Calculated properties

Formula	Space group	Functional	Result
Pb2PdSn3O12	Cmmm	r²SCAN+rVV10	unit cell volume 445.3 Å³; number of formula units Z 2
Pd3NiIr4Si4	I-42m	r²SCAN	unit cell volume (Z = 2) 330.8 Å³
GaTi6As2	P-62m	r²SCAN	unit cell volume (Z = 1) 145.3 Å³; volume per atom 16.15 Å³
FeSi-type RuGe	-	HSE06	cell volume 112.5 Å³; number of formula units Z 4
PbZnS2	Pmn21	r²SCAN+rVV10	cell volume (Z = 2) 202.0 Å³; volume per atom 25.25 Å³
W3VCN3	Pmm2	r²SCAN+SOC	unit cell volume 78.74 Å³; number of atoms in the cell 8
Ga2CuHf	P4/mmm	LDA	unit-cell volume (4 atoms) 59.65 Å³
ZnCo2ZrHf	Imm2	HSE06	volume of the conventional unit cell 153.8 Å³; number of atoms in the cell 10
GaIn5As6	P-4m2	r²SCAN	volume of the conventional unit cell 329.9 Å³; number of atoms in the cell 12
ZnThN2	Pmmn	GGA-PBEsol	unit cell volume 120.8 Å³; number of formula units Z 2
Zn2LiNa3H8	P-3m1	r²SCAN	volume of the conventional unit cell 158.9 Å³; number of formula units Z 1; volume per atom 11.35 Å³
AlGaBN3	P3m1	LDA	unit cell volume (Z = 1) 54.40 Å³
NbFeO4	I4_1md	HSE06	conventional cell volume 265.0 Å³; number of atoms in the cell 24
Pd9Mn2Zr	P4/mmm	PET-OMat-S (machine-learned potential)	cell volume (12 atoms) 186.1 Å³
GaAgSe2	P-4m2	r²SCAN	conventional cell volume (4 atoms) 99.25 Å³
Ca2PuO5	C2/c	r²SCAN+U	unit cell volume 479.7 Å³; number of atoms in the cell 32